Simulation summary

Calculations on interstitial Nb in MgNb2O6 [Pbcn] with r2SCAN with HSE06 band edges yield a number of unpaired electrons (q = -1) of 0.00.
Calculations on a two-dimensional (2D) nanosheet of monoclinic SnSr<sub>2</sub>I<sub>6</sub> [C2/m] (1 layer) with r2SCAN+D3(BJ) yield a formation energy per atom of -1.66 eV per atom.
Calculations on monoclinic Au<sub>4</sub>Pd<sub>3</sub>Sc<sub>2</sub> [C2/m] with DFT-r2SCAN yield a density of states at the Fermi level with spin-orbit coupling of 0.45 per eV per atom.
With DFT-r2SCAN, we obtain for orthorhombic Cu<sub>2</sub>CoZr<sub>3</sub> [Cmmm] an on-site magnetic moment m_Co of -1.58 μ_B and an on-site magnetic moment m_Cu of 0.09 μ_B.
With DFT-r2SCAN, we obtain for tetragonal Ag<sub>2</sub>Mg<sub>2</sub>Ca [I4/mmm] (remark: metallic, and in good metals electrons carry most of the heat) a bulk-to-shear modulus ratio of 4.23, a longitudinal speed of sound of 3.79 km/s, a transverse elastic wave velocity v<sub>t</sub> of 1.61 km/s, an average sound velocity of 1.82 km/s, a Debye temperature θ<sub>D</sub> of 190 K and a κ<sub>min</sub> of 0.48 W/m·K.
With DFT-r2SCAN, we obtain for ScCuIn5 [P4/mmm] a real part of the relative permittivity at 633 nm of -12 and an imaginary part of the relative permittivity at 633 nm of 29.
Calculations on interstitial vanadium diffusion in zincblende ZnTe (neutral, unpaired electrons: 3) with DFT-HSE06 (remark: The search reached its limit of time before it had tried every likely hop, so a lower path is likelier than usual; In r2SCAN, at the highest saddle, a mostly filled level lies 0.31 eV above the host's conduction edge, so with that method's gap the defect may not hold this charge there; If the spin changes on the way, to 5 unpaired electrons, the barrier in r2SCAN could be as low as 0.73 eV; If the spin changes on the way, to 5 unpaired electrons, the barrier in HSE06 could be as low as 0.82 eV; this method missed its lab check) yield an energy barrier for migration in three dimensions of 0.96 eV.
With DFT-r2SCAN, we obtain for tetragonal SnRu<sub>2</sub>Sc<sub>3</sub> [P4/mmm] an electronic DOS at the Fermi energy of 0.35 per eV per atom.
With r2SCAN+rVV10, we obtain for tetragonal InLaSr<sub>2</sub>O [P4/mmm] an average atomic basin volume of strontium from Bader analysis of 20.3 Å^3, an average atomic basin volume of lanthanum from Bader analysis of 27.2 Å^3, an average atomic basin volume of indium from Bader analysis of 51.7 Å^3 and an average atomic basin volume of oxygen from Bader analysis of 15.3 Å^3.
Calculations on NaCl-type HgTe with r2SCAN+rVV10 yield an elastic constant C<sub>11</sub> of 90.8 GPa, an elastic constant C<sub>12</sub> of 42.6 GPa and an elastic constant C<sub>44</sub> of 16.5 GPa.
With MS-B86bl, we obtain for a (10-11)-oriented slab of In<sub>4</sub>Rh<sub>2</sub>Ir (about 8 Å thick (on the ordered crystal's own axes), with Ga for the outermost In) a D(E) averaged from about 0.2 eV below to about 0.2 eV above E<sub>F</sub> of 0.501 states/eV per atom.
With TPSS, we obtain for orthorhombic Y<sub>2</sub>MgBaO<sub>5</sub> (100) [Immm] (7.5 Å film) (remark: doubtful: it includes the strain energy of another functional's geometry) a surface energy per unit area of 1.14 J/m^2.
With r2SCAN+rVV10, we obtain for triclinic C<sub>4</sub>H<sub>10</sub>I<sub>3</sub>NZr [P-1] an effective mass of electrons of 7.00 m_e.
With DFT-HSE06, we obtain for orthorhombic ordered Sn<sub>0.5</sub>Ge<sub>0.25</sub>Si<sub>0.25</sub> [Ama2] (remark: doubtful: it includes the strain energy of another functional's geometry) a formation energy per atom of 0.15 eV per atom.
Calculations on tetragonal CuPTe₃ [P4₂/mnm, no. 136] with WC yield a D(E) averaged from about 0.4 eV below to about 0.4 eV above E<sub>F</sub> of 0.501 states/eV per atom.
Calculations on a random substitutional alloy of SrCu<sub>0.767</sub>Ag<sub>0.233</sub>SF [P4/nmm] with DFT-r2SCAN yield a volume of 17.4 Å³ per atom.